Simulation summary

crystal, space group, case, functional, remark, formation energy with Fermi level in mid gap [eV]
RbSbS2, P-1, "interstitial Rb, in the growth that favours it most", r2SCAN+rVV10 with HSE06 band edges, further charges may be stable, 2.24
Ag2BeSnSe4, I-4, "Li on Be's site, in the growth that favours it most", r2SCAN+rVV10 with HSE06 band edges, -, 0.31
BiRuSe, P21/c, "Ru vacancy, in the growth that favours it most", r2SCAN with HSE06 band edges, further charges may be stable, 1.68
B-type Sc2O3, C2/m, "Cl on O's site, site 2a at 0 0 0, in the growth that favours it most", r2SCAN with HSE06 band edges, further charges may be stable, 0.28